Computed values

crystal; space group; case; method; remark; result; experiment
NiZnGa4; I4/mcm; -; r²SCAN; -; "nearest neighbours (Ni–Zn) 2.44 Å; nearest neighbours (Ni–Ga) 2.55 Å"; -
Ti2Ni2CuAl5; P4/mbm; -; r²SCAN; -; "reflectance (450 nm) 45 %; reflectance (550 nm) 53 %; reflectance (633 nm) 61 %; reflectance (650 nm) 62 %"; -
I4/mcm Ta2B(001) on Pnma SrZrO3(010); -; -; r2SCAN+rVV10 with HSE06 band edges; this method failed a lab check: a barrier's change between two metals on one substrate; "electron barrier 1.22 eV; hole barrier 4.08 eV"; -
Ag2CdGeS4; I-42m; -2% uniaxial strain along [100]; HSE; -; theoretical band gap 1.7 eV; unstrained Ag2CdGeS4 (orthorhombic, Pna2_1, Pna21): band gap = 2.32 eV
Fr3TeF8; I-42m; -; HSE; -; theoretical least direct gap 1.50 eV; -
V2O3(SO4)2; P2_1/c; -; r²SCAN; -; "energy above hull 0.0 meV/atom; cohesive energy 4.96 eV/atom; density 2.77 g/cm³"; -
Na2SrBiF; P4/mmm; -; DFT-LDA; without LO-TO splitting; top optical phonon 247 cm-1; -
RbCsMgBrCl3; I4mm; +2% biaxial strain in the (001) plane; DD-r2SCANH; -; theoretical band gap 7.8 eV; -
Ti2RuIr; P4/mmm; -; r²SCAN; -; "field gradient Vzz (Ti) 0.17 ×10²¹ V/m²; field gradient's asymmetry (Ti) 0.00; quadrupole coupling size (Ti) 1.03 MHz; highest NQR line (Ti) 0.221 MHz; field gradient Vzz (Ru) 0.52 ×10²¹ V/m²; field gradient's asymmetry (Ru) 0.00"; -
RbKGeSeS2; C2/m; -; r2SCAN+rVV10; -; theoretical least direct gap 2.34 eV; -
Ca2LaN2; R-3m; Vac_Ca⁰ defect, 35-atom cell, from the pure elements; HSE06+D3(BJ); doubtful: it includes the strain energy of another functional's geometry; defect formation energy 3.4 eV; -
DyCuPb; P6_3mc; p-type transport; HSE; -; "highest power factor over relaxation time (300 K) 0.042 ×10¹⁰ W/(m K² s); highest power factor over relaxation time (600 K) 0.23 ×10¹⁰ W/(m K² s); highest power factor over relaxation time (900 K) 0.49 ×10¹⁰ W/(m K² s)"; -